DFT results

Within HSE06 + spin-orbit coupling, hole transport in As2 Cu1 Ga3 Se2 (P-4m2) is found to have a Seebeck coefficient α for a doping density of 1e+18/cm³ at 300 K of 451 μV K⁻¹, a Seebeck coefficient α for a doping density of 1e+19/cm³ at 300 K of 269 μV K⁻¹, a Seebeck coefficient α for a doping density of 1e+20/cm³ at 300 K of 128 μV K⁻¹ and a Seebeck coefficient α for a doping density of 1e+21/cm³ at 300 K of 37 μV K⁻¹. CuCd2GaS4 (copper cadmium gallium sulfide) (Cm) was studied in r²SCAN + spin-orbit coupling (remark: The undoped crystal's own electrons and holes change the coefficient by 10 μV/K or more up to 10¹⁸ per cm³ at 300 K, up to 10¹⁹ at 600 K and up to 10²⁰ at 900 K, and the second set's often at heavier doping and lower temperature too. Those values, of which some even have their sign reversed, hang on the gap, and on giving electrons and holes the same relaxation time. r2SCAN usually makes a gap too narrow. HSE06 gives these bands a gap of 1.13 eV), where its intrinsic Seebeck coefficient at 300 K equals -302 μV K⁻¹, its intrinsic Seebeck coefficient at 600 K equals -166 μV K⁻¹ and its intrinsic Seebeck coefficient at 900 K equals -130 μV K⁻¹. Within r²SCAN, a (311)-oriented surface of Ca1 Ge1 O8 P2 (C2/c) is found to have a surface ionisation energy of 7.98 eV. Within PET-OMat-S (machine-learned potential), Al8Si (I4/mmm) is found to have a B0 of 77 GPa. the Ca-Pt-Sn compound CaPt4Sn12 (Im-3) was studied in r²SCAN, where its volume equals 24.9 Å³/atom. Within r²SCAN, Ca2ScRh7As3 (calcium scandium rhodium arsenide) (I-4m2) is found to have an enthalpy of formation of -0.79 eV/atom. the SrNbO3(100)/P(010) interface was studied in r²SCAN+rVV10 with HSE06 band edges (remark: this method failed a lab check: a barrier's change between two metals on one substrate), where its φBn equals 0.11 eV and its φBp equals 0.29 eV. Cr1 Ge2 La6 S14 (P1) was studied in r²SCAN, where its volume equals 23.7 Å³/atom.